DFT results

According to r2SCAN+rVV10, Cl6Rb4Sr (R-3c) has a volume of the unit cell (hexagonal axes) of 2177 Å³, a number of formula units Z of 6 and a volume per atom of 32.99 Å³.

According to DFT (PBE), ZrTaB2 (R-3m) has a volume of the unit cell (hexagonal axes, 12 atoms) of 159.6 Å³.

At the PET-MAD-S 1.6 (machine-learned potential) level, In4NSb3 (Amm2) shows a volume of the unit cell of 466.9 Å³ and a number of formula units Z of 2.

At the EAM (force field) level, FeNiPt (C2) shows a volume of the unit cell of 143.2 Å³ and a number of formula units Z of 4.

At the r2SCAN meta-GGA level, B6Gd2Ir6Os3 (P6/mmm) shows a volume of the unit cell of 235.4 Å³ and a number of formula units Z of 1.

At the r2SCAN meta-GGA level, Gd3ZrO (P-4m2) shows a volume of the unit cell (5 atoms) of 118.0 Å³ and a volume per atom of 23.60 Å³.

According to DFT (PBEsol), Co6Ge6V (P6/mmm) has a volume of the unit cell (Z = 1) of 160.4 Å³.

At the DFT (PBE) level, CNNbTa (P3m1) shows a volume of the unit cell of 43.85 Å³ and a number of formula units Z of 1.

According to r2SCAN meta-GGA, CsORb (R3m) (remark: doubtful: it relaxed to a cell whose proportions differ from the given one's by over 8%) has a volume of the unit cell (hexagonal axes) of 284.1 Å³ and a number of formula units Z of 3.

According to r2SCAN meta-GGA, InTh2 (P63/mmc) has a volume of the unit cell (Z = 2) of 182.4 Å³ and a volume per atom of 30.40 Å³.

At the optB88-vdW level, V5Al (Cmmm) shows a volume of the unit cell (12 atoms) of 163.5 Å³.

At the DFT (PBEsol) level, Nb2CoNi2Si4 (P3m1) shows a volume of the unit cell (9 atoms) of 128.9 Å³ and a volume per atom of 14.33 Å³.

At the SevenNet-0 (machine-learned potential) level, LaLiNb3O9Sr (P3m1) shows a volume of the unit cell (15 atoms) of 201.9 Å³.

At the r2SCAN meta-GGA level, Ag3F7In (Cm) shows a volume of the unit cell of 315.3 Å³ and a number of atoms in the cell of 22.

According to SevenNet-0 (machine-learned potential), Zn2SSe (R-3m) has a volume of the unit cell (hexagonal axes) of 216.1 Å³ and a number of formula units Z of 3.

At the SevenNet-0 (machine-learned potential) level, CaBi2O4 (C2/m) shows a volume of the unit cell (Z = 2) of 251.9 Å³.